Simulation summary

Compound  Symmetry  Theory  50th-percentile optical transition energy [eV]
monoclinic C2H3AgClN  P21/m, No. 11  rev-vdW-DF2  7.816
tetragonal BaMg2Sb2  I4/mmm, No. 139  r2SCAN+D3(BJ)  3.556
orthorhombic Ba3PSb  Pmmn, No. 59  DFT (PBEsol)  2.644
hexagonal BaF2  -  EV93  12.74